DFT results

Zr3CSe3 [P2_1/m, #11] by r2SCAN meta-GGA → bare Drude plasma energy 2.17 eV, smallest principal value of unscreened ħω_p 0.61 eV, first (lowest) plasmon energy 19.42 eV, solar-weighted absorptance of an optically thick sample 58 %, visible transmittance T_vis at a film thickness of 10 nm 44 %, width of the photon-energy range with hyperbolic dispersion 0.67 eV
LaCu2As2 [P4/nmm, #129] by r2SCAN meta-GGA → bare Drude plasma energy 4.23 eV, smallest principal value of unscreened ħω_p 1.20 eV, first (lowest) plasmon energy 15.31 eV, solar-weighted absorptance of an optically thick sample 47 %, visible transmittance T_vis at a film thickness of 10 nm 21 %, width of the photon-energy range with hyperbolic dispersion 0.54 eV
LaAgSn2 [Cmcm, #63] by r2SCAN meta-GGA → bare Drude plasma energy 3.52 eV, smallest principal value of unscreened ħω_p 3.47 eV, first (lowest) plasmon energy 12.26 eV, solar-weighted absorptance of an optically thick sample 42 %, visible transmittance T_vis at a film thickness of 10 nm 22 %, width of the photon-energy range with hyperbolic dispersion 0.00 eV
Hf5Ga2Bi [I4/mcm] by r2SCAN meta-GGA → bare Drude plasma energy 2.85 eV, smallest principal value of unscreened ħω_p 2.38 eV, first (lowest) plasmon energy 17.18 eV, solar-weighted absorptance of an optically thick sample 48 %, visible transmittance T_vis at a film thickness of 10 nm 30 %, width of the photon-energy range with hyperbolic dispersion 0.00 eV
Y2Pd4Ga3Ge [P-4m2, #115] by r2SCAN meta-GGA → bare Drude plasma energy 4.19 eV, smallest principal value of unscreened ħω_p 2.55 eV, first (lowest) plasmon energy 13.39 eV, −ε′/ε″ (633 nm) 0.70, solar-weighted absorptance of an optically thick sample 36 %, visible transmittance T_vis at a film thickness of 10 nm 36 %
YFeIr [Imma, #74] by r2SCAN meta-GGA → bare Drude plasma energy 3.91 eV, smallest principal value of unscreened ħω_p 3.81 eV, first (lowest) plasmon energy 13.53 eV, solar-weighted absorptance of an optically thick sample 42 %, visible transmittance T_vis at a film thickness of 10 nm 21 %, width of the photon-energy range with hyperbolic dispersion 0.00 eV
ScPtSi2 [Cmcm] by r2SCAN meta-GGA → bare Drude plasma energy 4.32 eV, smallest principal value of unscreened ħω_p 2.90 eV, first (lowest) plasmon energy 18.24 eV, solar-weighted absorptance of an optically thick sample 45 %, visible transmittance T_vis at a film thickness of 10 nm 29 %, width of the photon-energy range with hyperbolic dispersion 0.00 eV
La2Pt4Al3Sn [P-4m2, #115] by r2SCAN meta-GGA → bare Drude plasma energy 4.40 eV, smallest principal value of unscreened ħω_p 2.70 eV, first (lowest) plasmon energy 13.49 eV, −ε′/ε″ (633 nm) 0.41, solar-weighted absorptance of an optically thick sample 38 %, visible transmittance T_vis at a film thickness of 10 nm 33 %
LiPd5Tl2 [I4/mmm, #139] by r2SCAN meta-GGA → bare Drude plasma energy 4.54 eV, smallest principal value of unscreened ħω_p 4.20 eV, −ε′/ε″ (633 nm) 0.60, solar-weighted absorptance of an optically thick sample 35 %, visible transmittance T_vis at a film thickness of 10 nm 25 %, width of the photon-energy range with hyperbolic dispersion 0.00 eV
WFeCo [Imma] by r2SCAN meta-GGA → bare Drude plasma energy 3.88 eV, smallest principal value of unscreened ħω_p 3.65 eV, first (lowest) plasmon energy 21.52 eV, solar-weighted absorptance of an optically thick sample 38 %, visible transmittance T_vis at a film thickness of 10 nm 16 %, width of the photon-energy range with hyperbolic dispersion 0.00 eV
Ca5In4Al [P4/mmm, #123] by r2SCAN meta-GGA → bare Drude plasma energy 5.98 eV, smallest principal value of unscreened ħω_p 5.80 eV, first (lowest) plasmon energy 10.76 eV, −ε′/ε″ (633 nm) 0.80, solar-weighted absorptance of an optically thick sample 33 %, visible transmittance T_vis at a film thickness of 10 nm 36 %
Ca2Cu4AlGe3 [P-4m2] by r2SCAN meta-GGA → bare Drude plasma energy 5.64 eV, smallest principal value of unscreened ħω_p 5.35 eV, first (lowest) plasmon energy 14.66 eV, −ε′/ε″ (633 nm) 0.38, solar-weighted absorptance of an optically thick sample 37 %, visible transmittance T_vis at a film thickness of 10 nm 36 %
CaMg2Ag3 [P4/mmm, #123] by r2SCAN meta-GGA → bare Drude plasma energy 6.64 eV, smallest principal value of unscreened ħω_p 5.63 eV, first (lowest) plasmon energy 8.32 eV, −ε′/ε″ (633 nm) 1.8, solar-weighted absorptance of an optically thick sample 17 %, visible transmittance T_vis at a film thickness of 10 nm 36 %
Y6AuSe5 [C2/m, #12] by r2SCAN meta-GGA → bare Drude plasma energy 2.35 eV, smallest principal value of unscreened ħω_p 2.22 eV, first (lowest) plasmon energy 15.30 eV, −ε′/ε″ (633 nm) 0.32, solar-weighted absorptance of an optically thick sample 53 %, visible transmittance T_vis at a film thickness of 10 nm 52 %
Nb2WAu [Cmmm, #65] by r2SCAN meta-GGA → bare Drude plasma energy 5.86 eV, smallest principal value of unscreened ħω_p 4.65 eV, first (lowest) plasmon energy 10.89 eV, −ε′/ε″ (633 nm) 0.16, solar-weighted absorptance of an optically thick sample 35 %, visible transmittance T_vis at a film thickness of 10 nm 16 %
La4AsSe3 [Cmmm] by r2SCAN+rVV10 → bare Drude plasma energy 4.46 eV, smallest principal value of unscreened ħω_p 4.31 eV, first (lowest) plasmon energy 1.79 eV, transparency window width above the plasmon energy 0.00 eV, solar-weighted absorptance of an optically thick sample 52 %, visible transmittance T_vis at a film thickness of 10 nm 74 %
LaMn2Ni3 [P6/mmm, #191] by r2SCAN meta-GGA → bare Drude plasma energy 4.17 eV, smallest principal value of unscreened ħω_p 3.70 eV, first (lowest) plasmon energy 9.81 eV, −ε′/ε″ (633 nm) 0.14, solar-weighted absorptance of an optically thick sample 41 %, visible transmittance T_vis at a film thickness of 10 nm 24 %